rigid-ion Morse (force field) run on Ba3O9Ti2Zr in Cmmm finished: volume of the conventional unit cell (30 atoms) = 404.0 Å³
r2SCAN run on RuIrGeSi in P4mm finished: conventional cell volume = 53.92 Å³, number of atoms in the cell = 4